* La3Ga2Al (P4/mmm): r²SCAN average net Bader charge per La atom 1.17 e, average net Bader charge per Ga atom -1.20 e, average net Bader charge per Al atom -1.11 e
* Sc3Au4Zn (P4/mmm): r²SCAN average net Bader charge per Sc atom 1.67 e, average net Bader charge per Au atom -1.36 e, average net Bader charge per Zn atom 0.45 e
* DyTl (Pm-3m): r²SCAN average net Bader charge per Dy atom 1.35 e, average net Bader charge per Tl atom -1.35 e
* Ba3Sr2As3 (P6_3/mcm): r²SCAN+rVV10 average net Bader charge per Ba atom 1.12 e, average net Bader charge per Sr atom 1.37 e, average net Bader charge per As atom -1.93 e
* Hf4RhAu (P4/mmm): r²SCAN average net Bader charge per Hf atom 0.79 e, average net Bader charge per Rh atom -1.68 e, average net Bader charge per Au atom -1.47 e
* ScRhIn (Cmcm): r²SCAN average net Bader charge per Sc atom 1.50 e, average net Bader charge per Rh atom -1.15 e, average net Bader charge per In atom -0.35 e
* LaNi3Ga4 (P4/mmm): r²SCAN average net Bader charge per La atom 1.49 e, average net Bader charge per Ni atom -0.69 e, average net Bader charge per Ga atom 0.14 e
* BaNi2P4 (Fddd): r²SCAN average net Bader charge per Ba atom 1.34 e, average net Bader charge per Ni atom 0.08 e, average net Bader charge per P atom -0.37 e
* CaIn2Te4 (Cccm): r²SCAN+rVV10 average net Bader charge per Ca atom 1.52 e, average net Bader charge per In atom 0.82 e, average net Bader charge per Te atom -0.79 e
* Ca5Au6Zn (Immm): r²SCAN average net Bader charge per Ca atom 1.39 e, average net Bader charge per Au atom -1.23 e, average net Bader charge per Zn atom 0.42 e
* Cu5Zn2Si (I4/mmm): r²SCAN average net Bader charge per Cu atom -0.07 e, average net Bader charge per Zn atom 0.16 e, average net Bader charge per Si atom 0.03 e
* RaSrN4 (C2): r²SCAN average net Bader charge per Ra atom 1.44 e, average net Bader charge per Sr atom 1.54 e, average net Bader charge per N atom -0.75 e